Computed values

G₀W₀@r²SCAN, with spin-orbit coupling where it matters, averaged at 300 K, over all directions gives ordered Cd0.8Zn0.2S [R3m] a direction-averaged hole mass from G0W0 of 1.146 m_e.